Au1 Co4 Ga5 (#123) by WC (remark: other calculations of this phase find no net moment) => magnetic moment 0.79 μB/formula unit
Al2 Ni4 Ti3 (#164) by r2SCAN meta-GGA => magnetic moment 0.00 μB/formula unit
Zr3Cu2Al (P4/mmm) by r2SCAN meta-GGA => magnetic moment 0.00 μB/formula unit
UMn4Al8 (I4/mmm) by r2SCAN meta-GGA => magnetic moment 8.04 μB/formula unit
Cl6 Cr1 Ti1 Tl2 (#12) by r2SCAN meta-GGA => magnetic moment 0.00 μB/formula unit
Ca1 Dy2 S6 Th1 (#11) by r2SCAN meta-GGA (remark: 4f moments left out) => magnetic moment 0.00 μB/formula unit
Pd1 Pt14 V1 (#123) by r2SCAN meta-GGA => magnetic moment 0.21 μB/formula unit
F4 Fe1 Na1 (#14) by r2SCAN+U => magnetic moment 0.00 μB/formula unit
WNiB2 (Cmcm) by r2SCAN meta-GGA (remark: the magnetic order is undecided) => magnetic moment 0.00 μB/formula unit
Hf9Ti3Os8Pd8 (C2/m) by r2SCAN meta-GGA => magnetic moment 0.00 μB/formula unit
Mg1 Mn1 O8 Rh4 (#216) by optB88-vdW (remark: another spin order may be lower) => magnetic moment 5.00 μB/formula unit
Co2 Sn1 Zr1 (#139) by r2SCAN+rVV10 (remark: another spin order may be lower) => magnetic moment 2.0 μB/formula unit
Al2 O6 Te1 (#136) by r2SCAN+rVV10 => magnetic moment 0.00 μB/formula unit
NiTiO3 (R32) by mBEEF (remark: not the ground state) => magnetic moment 2.0 μB/formula unit
RbAcO2 (R-3m) by HSE06 hybrid DFT => magnetic moment 0.00 μB/formula unit
C2 Gd2 Ir5 Ni1 (#127) by PBE+U (remark: another spin order may be lower) => magnetic moment 13.79 μB/formula unit
Cu1 Li14 Mn1 O9 (#143) by r2SCAN meta-GGA (remark: doubtful: the run may have ended in a false, metastable or unconverged electronic or spin state; another spin order may be lower) => magnetic moment 5.03 μB/formula unit
WVO4 (Immm) by rSCAN => magnetic moment 0.08 μB/formula unit
Nd1 Ni1 Sb1 (#216) by r2SCAN meta-GGA (remark: 4f moments left out) => magnetic moment 0.00 μB/formula unit
K1 Ni2 O4 Rb3 (#38) by r2SCAN meta-GGA (remark: another spin order may be lower) => magnetic moment 4.0 μB/formula unit
Co1 Fe2 Ga4 Hf2 Ir4 Ni3 (#42) by DFT (PBEsol) (remark: another spin order may be lower) => magnetic moment 5.73 μB/formula unit
Mg2 O4 Si1 (#51) by r2SCAN meta-GGA => magnetic moment 0.00 μB/formula unit
Al1 Ce1 Ge1 (#109) by r2SCAN meta-GGA (remark: the magnetic order is undecided) => magnetic moment 1.03 μB/formula unit
Be1 N2 Zn2 (#194) by HSE06 hybrid DFT => magnetic moment 0.00 μB/formula unit
Al2 Be1 In1 N5 Si1 (#4) by HSE06 hybrid DFT => magnetic moment 0.00 μB/formula unit
Cu4O3 (I41/amd) by vdW-DF2 (remark: in its own antiferromagnetic order) => magnetic moment 0.00 μB/formula unit
Au1 Pr1 Te2 (#57) by r2SCAN+rVV10 (remark: 4f moments left out) => magnetic moment 0.00 μB/formula unit
As3 H1 Mo3 Na4 (#176) by r2SCAN+rVV10 => magnetic moment 0.00 μB/formula unit
F4 Fe1 (#204) by DFT (PBE) => magnetic moment 4.0 μB/formula unit
Cu3 Mo1 (#223) by r2SCAN meta-GGA (remark: another spin order may be lower) => magnetic moment 2.97 μB/formula unit
S6 Ti2 Zr1 (#162) by r2SCAN+rVV10 => magnetic moment 0.00 μB/formula unit
Si1 Te2 Y3 (#139) by r2SCAN+rVV10 => magnetic moment 0.00 μB/formula unit